Calculated properties

| Crystal | Symmetry | Method | Result |
|---|---|---|---|
| tetragonal ScIr3 | P4/mmm | DFT (r2SCAN) | volume of the unit cell 301.4 Å³; number of formula units Z 5 |
| monoclinic Y2Co2RhGe | C2/m | PET-OMat-S (machine-learned potential) | volume of the unit cell 199.1 Å³; number of atoms in the cell 12 |
| CaHOAt | C2/m | DFT (PBEsol) | volume of the unit cell (16 atoms) 344.0 Å³ |
| Zr3Sn | Cmcm | DFT (r2SCAN) | volume of the unit cell 357.6 Å³; number of formula units Z 4 |
| rhombohedral Li2TaNbO6 | R3 | DFT (r2SCAN) | volume of the unit cell (hexagonal axes, 30 atoms) 316.2 Å³; volume per atom 10.54 Å³ |
| monoclinic TeSe2 | C2 | HSE06+D3(BJ) | volume of the unit cell 160.2 Å³; number of atoms in the cell 6 |
| monoclinic Pt3Si | C2/m | PET-MAD-S 1.6 (machine-learned potential) | volume of the unit cell 239.5 Å³; number of formula units Z 4; volume per atom 14.97 Å³ |
| monoclinic FeI3 | C2/m | r²SCAN+U+rVV10 | volume of the unit cell (Z = 4) 638.6 Å³ |
| rhombohedral Ca2MgZn3O6 | R3 | DFT (PBE) | volume of the unit cell (hexagonal axes) 503.2 Å³; number of formula units Z 3 |
| V5S4 | I4/m | DFT (r2SCAN) | volume of the unit cell 252.9 Å³; number of formula units Z 2 |
| monoclinic Fe4Pt4AlGa | P2/m | MACE-MPA-0 (machine-learned potential) | volume of the unit cell 140.5 Å³; number of formula units Z 1; volume per atom 14.05 Å³ |
| trigonal Ba3SrTaNbSe9 | P3m1 | hybrid DFT (HSE06) | volume of the unit cell (Z = 1) 470.3 Å³; volume per atom 31.35 Å³ |
| cubic MgNiAs | F-43m | PET-OMAD-S (machine-learned potential) | volume of the unit cell (Z = 4) 187.9 Å³ |
| monoclinic C2H10N2OTe3W | P2_1/c | rVV10 | volume of the unit cell 1092 Å³; number of formula units Z 4 |
| tetragonal Ti2Mo2VN5 | I4mm | DFT (PBEsol) | volume of the unit cell (Z = 2) 188.1 Å³ |
| Ca4Sb2Se3Cl2 | R-3m | optB86b-vdW | volume of the unit cell (hexagonal axes, 33 atoms) 936.2 Å³ |
| rhombohedral CsFeF6 | R-3m | DFT (r2SCAN) | volume of the unit cell (hexagonal axes) 414.1 Å³; number of formula units Z 3 |
| BaNiPuO6 | P21/c | r²SCAN+U | volume of the unit cell 554.8 Å³; number of atoms in the cell 36; volume per atom 15.41 Å³ |
| rhombohedral InGaN2 | R-3m | DFT (PBEsol) | volume of the unit cell (hexagonal axes) 131.8 Å³; number of atoms in the cell 12 |
| tetragonal Hf3Rh4Pt | P4/mmm | DFT (r2SCAN) | volume of the unit cell 130.8 Å³; number of formula units Z 1 |
| rhombohedral Y2ScInN4 | R-3m | PET-OMAD-S (machine-learned potential) | volume of the unit cell (hexagonal axes) 312.8 Å³; number of formula units Z 3 |
| tetragonal MnPt2Ag | P4/mmm | DFT (r2SCAN) | volume of the unit cell 61.80 Å³; number of atoms in the cell 4 |
| tetragonal Ra2YInO5 | P4/nmm | DFT (r2SCAN) | volume of the unit cell (18 atoms) 321.5 Å³ |
| hexagonal W2AlC | P6_3/mmc | hybrid DFT (HSE06) | volume of the unit cell (Z = 2) 104.9 Å³; volume per atom 13.11 Å³ |